Calculated properties

| Formula | Space group | Case | Method | Remark | Result |
|---|---|---|---|---|---|
| CaMgSe2 | R-3m, #166 | Ca-on-Mg antisite (Ca_Mg), in the growth limit that most favours this defect | r²SCAN with HSE06 band edges | - | ΔEf(q = 0) with the Fermi energy at the VBM 0.14 eV |
| orthorhombic GeS | Pnma | N on S's site, in the growth that favours it most | r²SCAN+rVV10 with HSE06 band edges | - | ΔEf(q = +1) with the Fermi energy at the VBM 2.62 eV; ΔEf(q = 0) with the Fermi energy at the VBM 2.27 eV; ΔEf(q = -1) with the Fermi energy at the VBM 2.53 eV |
| paralstonite barium calcium carbonate | - | Ba-site K (K_Ba), in the growth limit that most favours this defect | r²SCAN with HSE06 band edges | further charges may be stable | ΔEf(q = 0) with the Fermi energy at the VBM 0.78 eV; ΔEf(q = -1) with the Fermi energy at the VBM 2.35 eV |
| MgGeTe2 | R-3m, #166 | Te vacancy defect (v_Te), in the growth limit that most favours this defect | r²SCAN+rVV10 with HSE06 band edges | further charges may be stable | ΔEf(q = +2) with the Fermi energy at the VBM 1.11 eV; ΔEf(q = 0) with the Fermi energy at the VBM 2.04 eV |
| CuSbS3 | R-3, #148 | Cu self-interstitial (Cu_i), in the growth limit that most favours this defect | r²SCAN+rVV10 with HSE06 band edges | further charges may be stable | ΔEf(q = +1) with the Fermi energy at the VBM -0.39 eV; ΔEf(q = -1) with the Fermi energy at the VBM 1.25 eV |
| Hg3BeTe4 | I-42m, #121 | Te vacancy defect (v_Te), in the growth limit that most favours this defect | r²SCAN+rVV10 with HSE06 band edges | further charges may be stable | ΔEf(q = +2) with the Fermi energy at the VBM 0.82 eV; ΔEf(q = 0) with the Fermi energy at the VBM 1.18 eV; ΔEf(q = -1) with the Fermi energy at the VBM 2.12 eV; ΔEf(q = -2) with the Fermi energy at the VBM 2.56 eV; ΔEf(q = -3) with the Fermi energy at the VBM 4.06 eV |
| Se2O5 (diselenium pentoxide) | P2_1/c, #14 | O-site F (F_O), 4e site (0.21, 0.61, 0.88), in equilibrium with the decomposition products of the host | r²SCAN+rVV10 with HSE06 band edges | further charges may be stable | ΔEf(q = +1) with the Fermi energy at the VBM -1.24 eV; ΔEf(q = -1) with the Fermi energy at the VBM 2.62 eV |
| Cd4TeSe3 | Pmm2, #25 | Se self-interstitial (Se_i), in the growth limit that most favours this defect | r²SCAN+rVV10 with HSE06 band edges | further charges may be stable | ΔEf(q = +2) with the Fermi energy at the VBM 1.32 eV; ΔEf(q = +1) with the Fermi energy at the VBM 1.65 eV; ΔEf(q = 0) with the Fermi energy at the VBM 1.94 eV; ΔEf(q = -1) with the Fermi energy at the VBM 4.08 eV |
| Cu2CdSiSe3S | Cm, #8 | Cu-site Mg (Mg_Cu), in the growth limit that most favours this defect | r²SCAN with HSE06 band edges | further charges may be stable | ΔEf(q = +1) with the Fermi energy at the VBM -0.04 eV; ΔEf(q = 0) with the Fermi energy at the VBM 1.62 eV |
| LaSi2P6 | Cmc21 | O on P's site, site 8b at 0.21 0.12 0.04, in the growth that favours it most | r²SCAN with HSE06 band edges | - | ΔEf(q = +1) with the Fermi energy at the VBM 1.19 eV; ΔEf(q = -1) with the Fermi energy at the VBM 3.33 eV |
| high-pressure clinoenstatite (MgSiO3) | C2/c | interstitial O, in the growth that favours it most | r²SCAN with HSE06 band edges | - | ΔEf(q = +1) with the Fermi energy at the VBM 3.06 eV; ΔEf(q = 0) with the Fermi energy at the VBM 3.94 eV; ΔEf(q = -1) with the Fermi energy at the VBM 6.82 eV; ΔEf(q = -2) with the Fermi energy at the VBM 9.82 eV |
| BaBiBS4 | C2/m, #12 | Ba-on-Bi antisite (Ba_Bi), in the growth limit that most favours this defect | r²SCAN with HSE06 band edges | - | ΔEf(q = +1) with the Fermi energy at the VBM -0.25 eV; ΔEf(q = -1) with the Fermi energy at the VBM 1.61 eV |